Q: What does DFT-r2SCAN give for CaY3Au4 (R-3m)?
A: The unscreened plasma energy of free electrons is 5.00 eV, the least unscreened plasma energy over polarisations is 4.68 eV, the lowest plasmon is 11.14 eV, the plasmonic quality −ε1/ε2 at 633 nm is 0.95, the sunlight absorbed by an opaque piece is 35 % and the daylight through a 10 nm film is 57 %.

Q: What does DFT-r2SCAN give for W3Mn (Pm-3n)?
A: The unscreened plasma energy of free electrons is 2.41 eV, the plasmonic quality −ε1/ε2 at 633 nm is 0.15, the sunlight absorbed by an opaque piece is 35 %, the daylight through a 10 nm film is 14 % and the mean interband ε2 from 800 to 2500 nm is 68.

Task: estimate the DFT-r2SCAN result for As4 Ni3 Rh1 Y2 (P-4m2).
Answer: unscreened plasma energy of free electrons 3.53 eV, least unscreened plasma energy over polarisations 2.89 eV, lowest plasmon 17.99 eV, sunlight absorbed by an opaque piece 44 %, daylight through a 10 nm film 26 % and width of hyperbolic range 0.00 eV

Task: estimate the DFT-r2SCAN result for Au1 Mn2 S4 (Fd-3m).
Answer: unscreened plasma energy of free electrons 1.94 eV, lowest plasmon 19.47 eV, sunlight absorbed by an opaque piece 58 %, daylight through a 10 nm film 41 % and mean interband ε2 from 800 to 2500 nm 20

Task: estimate the DFT-r2SCAN result for P1 Ti1 (P6_3/mmc).
Answer: unscreened plasma energy of free electrons 3.98 eV, least unscreened plasma energy over polarisations 3.59 eV, lowest plasmon 20.02 eV, sunlight absorbed by an opaque piece 49 %, daylight through a 10 nm film 28 % and width of hyperbolic range 0.00 eV

Q: What does DFT-r2SCAN give for Sr3Pd3Al8 (Immm)?
A: The unscreened plasma energy of free electrons is 3.58 eV, the least unscreened plasma energy over polarisations is 3.26 eV, the lowest plasmon is 12.75 eV, the plasmonic quality −ε1/ε2 at 633 nm is 0.28, the sunlight absorbed by an opaque piece is 41 % and the daylight through a 10 nm film is 25 %.

Q: What does DFT-r2SCAN give for Au3 Y1 (Fm-3m)?
A: The unscreened plasma energy of free electrons is 6.44 eV, the lowest plasmon is 2.93 eV, the width of clear window above plasmon is 0.00 eV, the plasmonic quality −ε1/ε2 at 633 nm is 2.6, the sunlight absorbed by an opaque piece is 24 % and the daylight through a 10 nm film is 52 %.

Task: estimate the DFT-r2SCAN result for Zr2Pd5Pt5 (C2/m).
Answer: unscreened plasma energy of free electrons 3.28 eV, least unscreened plasma energy over polarisations 3.02 eV, lowest plasmon 22.35 eV, sunlight absorbed by an opaque piece 39 %, daylight through a 10 nm film 16 % and width of hyperbolic range 0.00 eV

Q: What does DFT-r2SCAN give for B2 Ba1 Ir2 (Fddd)?
A: The unscreened plasma energy of free electrons is 2.45 eV, the least unscreened plasma energy over polarisations is 2.29 eV, the lowest plasmon is 13.05 eV, the sunlight absorbed by an opaque piece is 56 %, the daylight through a 10 nm film is 30 % and the width of hyperbolic range is 0.00 eV.

Task: estimate the r2SCAN+rVV10 result for Mg1 Sc6 Te8 (Fm-3m).
Answer: unscreened plasma energy of free electrons 3.56 eV, lowest plasmon 16.47 eV, sunlight absorbed by an opaque piece 64 %, daylight through a 10 nm film 55 % and mean interband ε2 from 800 to 2500 nm 4.6

Task: estimate the DFT-r2SCAN result for Ca1 Pd1 Zn1 (C2/m).
Answer: unscreened plasma energy of free electrons 4.87 eV, least unscreened plasma energy over polarisations 4.11 eV, lowest plasmon 7.16 eV, plasmonic quality −ε1/ε2 at 633 nm 0.69, sunlight absorbed by an opaque piece 35 % and daylight through a 10 nm film 34 %

Task: estimate the DFT-r2SCAN result for N8 Sc4 Ta3 Ti1 (R-3m).
Answer: unscreened plasma energy of free electrons 6.17 eV, least unscreened plasma energy over polarisations 5.02 eV, lowest plasmon 3.04 eV, width of clear window above plasmon 0.00 eV, plasmonic quality −ε1/ε2 at 633 nm 2.1 and sunlight absorbed by an opaque piece 25 %